DFT results

At the r2SCAN meta-GGA level, Mg2Rh5B2Sb (space group P4/mbm) shows an energy above hull (E_hull) of 0.0 meV/atom, an E_coh per atom of 5.15 eV per atom, a DOS at the Fermi level of 0.36 per eV per atom, an unrenormalised electronic heat capacity coefficient of 8.6 mJ/(mol K²), a density ρ of 8.69 g/cm3 and a formation energy per atom including spin-orbit coupling of -0.590 eV per atom. According to r2SCAN meta-GGA, SrNiIn3 (space group Pnma) has an energy above hull (E_hull) of 66 meV/atom, an E_coh per atom of 3.12 eV per atom, a DOS at the Fermi level of 0.38 per eV per atom, an unrenormalised electronic heat capacity coefficient of 4.55 mJ/(mol K²) and a density ρ of 6.92 g/cm3. At the r2SCAN meta-GGA level, VPd6Te (space group P4/mmm) shows an energy above hull (E_hull) of 54 meV/atom, an E_coh per atom of 4.17 eV per atom, a DOS at the Fermi level of 0.74 per eV per atom, an unrenormalised electronic heat capacity coefficient of 13.92 mJ/(mol K²), a density ρ of 10.82 g/cm3 and a formation energy per atom including spin-orbit coupling of -0.226 eV per atom. According to r2SCAN meta-GGA, Nb6CuGa (space group Pm-3) has an energy above hull (E_hull) of 71 meV/atom, an E_coh per atom of 5.74 eV per atom, a DOS at the Fermi level of 1.25 per eV per atom, an unrenormalised electronic heat capacity coefficient of 23.60 mJ/(mol K²) and a density ρ of 8.48 g/cm3. According to r2SCAN meta-GGA, Mg4Ag2In3 (space group P-1) has an energy above hull (E_hull) of 53 meV/atom, an E_coh per atom of 2.30 eV per atom, a DOS at the Fermi level of 0.34 per eV per atom, an unrenormalised electronic heat capacity coefficient of 7.29 mJ/(mol K²) and a density ρ of 5.82 g/cm3. At the r2SCAN meta-GGA level, Sr3Pd2Zn2P4 (space group P-3m1) shows an energy above hull (E_hull) of 1 meV/atom, an E_coh per atom of 3.72 eV per atom, a DOS at the Fermi level of 0.22 per eV per atom, an unrenormalised electronic heat capacity coefficient of 5.6 mJ/(mol K²) and a density ρ of 5.16 g/cm3. According to r2SCAN meta-GGA, Ta4Ni2C (space group Fd-3m) has an energy above hull (E_hull) of 0.0 meV/atom, an E_coh per atom of 7.43 eV per atom, a DOS at the Fermi level of 0.88 per eV per atom, an unrenormalised electronic heat capacity coefficient of 14.56 mJ/(mol K²), a density ρ of 14.47 g/cm3 and a formation energy per atom including spin-orbit coupling of -0.476 eV per atom. According to r2SCAN meta-GGA, PdAg2 (space group I4/mmm) has an energy above hull (E_hull) of 12 meV/atom, an E_coh per atom of 3.34 eV per atom, a DOS at the Fermi level of 0.35 per eV per atom, an unrenormalised electronic heat capacity coefficient of 2.46 mJ/(mol K²) and a density ρ of 10.88 g/cm3. At the r2SCAN meta-GGA level, CaMgAu2Sb2 (space group Pm) shows an energy above hull (E_hull) of 11 meV/atom, an E_coh per atom of 3.31 eV per atom, a DOS at the Fermi level of 0.05 per eV per atom, an unrenormalised electronic heat capacity coefficient of 0.78 mJ/(mol K²), a density ρ of 8.00 g/cm3 and a formation energy per atom including spin-orbit coupling of -0.705 eV per atom. According to r2SCAN meta-GGA, Zr2FeCo3 (space group R-3m) has an energy above hull (E_hull) of 68 meV/atom, an E_coh per atom of 5.25 eV per atom, a DOS at the Fermi level of 0.73 per eV per atom, an unrenormalised electronic heat capacity coefficient of 10.38 mJ/(mol K²) and a density ρ of 8.05 g/cm3. According to r2SCAN meta-GGA, BaIrGe2 (space group Cmcm) has an energy above hull (E_hull) of 82 meV/atom, an E_coh per atom of 4.82 eV per atom, a DOS at the Fermi level of 0.51 per eV per atom, an unrenormalised electronic heat capacity coefficient of 4.84 mJ/(mol K²), a density ρ of 8.62 g/cm3 and a formation energy per atom including spin-orbit coupling of -0.586 eV per atom. According to r2SCAN meta-GGA, Sr3Pd4Si4 (space group Immm) has an energy above hull (E_hull) of 16 meV/atom, an E_coh per atom of 4.45 eV per atom, a DOS at the Fermi level of 0.44 per eV per atom, an unrenormalised electronic heat capacity coefficient of 11.4 mJ/(mol K²) and a density ρ of 5.77 g/cm3. According to r2SCAN meta-GGA, Ag2HgF5 (space group C2/c) has an energy above hull (E_hull) of 29 meV/atom, an E_coh per atom of 2.69 eV per atom, a DOS at the Fermi level of 0.11 per eV per atom, an unrenormalised electronic heat capacity coefficient of 2.08 mJ/(mol K²), a density ρ of 7.05 g/cm3 and a formation energy per atom including spin-orbit coupling of -1.364 eV per atom. At the r2SCAN meta-GGA level, Ca3Hf3TaN8 (space group R-3m) shows an energy above hull (E_hull) of 111 meV/atom, an E_coh per atom of 6.35 eV per atom, a DOS at the Fermi level of 0.22 per eV per atom, an unrenormalised electronic heat capacity coefficient of 7.8 mJ/(mol K²), a density ρ of 7.76 g/cm3 and a formation energy per atom including spin-orbit coupling of -1.571 eV per atom. At the r2SCAN+rVV10 level, La4IrS3 (space group I4/mmm) shows an energy above hull (E_hull) of 42 meV/atom, an E_coh per atom of 6.21 eV per atom, a DOS at the Fermi level of 1.04 per eV per atom, an unrenormalised electronic heat capacity coefficient of 19.68 mJ/(mol K²), a density ρ of 6.74 g/cm3 and a formation energy per atom including spin-orbit coupling of -1.993 eV per atom. At the r2SCAN meta-GGA level, Zr2TiIn3 (space group Cmmm) shows an energy above hull (E_hull) of 0.0 meV/atom, an E_coh per atom of 4.26 eV per atom, a DOS at the Fermi level of 0.54 per eV per atom, an unrenormalised electronic heat capacity coefficient of 7.68 mJ/(mol K²) and a density ρ of 7.54 g/cm3.